First-principles data

Within r²SCAN+rVV10, tin(II) iodide (No. 12) is found to have a conventional cell volume of 690.3 Å³, a number of formula units Z of 6 and a volume per atom of 38.35 Å³.